{"compound": "tetragonal Ba2RhIrSi2", "space_group": "P-4m2", "method": "r2SCAN+rVV10", "exfoliation energy [meV/Å²]": 39.9, "exfoliation energy [meV/atom]": 112, "layer states at Fermi level [per eV per atom]": 0.65, "layer work function [eV]": 2.69, "layer net moment [μB per formula unit]": 0.95}
{"compound": "trigonal Nb3S4", "space_group": "P-3m1", "method": "r2SCAN+rVV10", "exfoliation energy [meV/Å²]": 25.0, "exfoliation energy [meV/atom]": 34, "layer states at Fermi level [per eV per atom]": 0.27, "layer work function [eV]": 5.85, "layer thickness between outermost nuclei [Å]": 9.76}
{"compound": "rhombohedral Bi2TeSe2", "space_group": "R-3m", "method": "r2SCAN+rVV10", "exfoliation energy [meV/Å²]": 18.7, "exfoliation energy [meV/atom]": 58, "layer ionisation energy [eV]": 6.17}